## tellurium in R-3m, #166
HSE06 results
calculated E_g: 0.00 eV
experiment: Te (trigonal): band gap 0.33 eV (thermal gap)

## zinc-blende CdTe in F-43m, vacancy of Te next to a vacancy of Te
HSE06 results
binding energy E_b (positive means attraction) for Fermi energy at the valence band edge: -1.11 eV
binding energy E_b (positive means attraction) for Fermi energy at mid-gap: -0.33 eV
binding energy E_b (positive means attraction) for Fermi energy at the conduction band edge: 0.48 eV
binding energy E_b (positive means attraction) for neutral pair from neutral constituents: 0.48 eV

## Pb2PdBr6 in P21/c, (111) surface, ending in Br over Br and Br, from the bulk band edges
HSE06 results
surface IP: 7.24 eV

## MnAlSi in Pnma, #62
r2SCAN results
second-order elastic constant C11: 326 GPa
second-order elastic constant C12: 111 GPa
second-order elastic constant C13: 123 GPa
second-order elastic constant C22: 328 GPa
second-order elastic constant C23: 126 GPa
second-order elastic constant C33: 347 GPa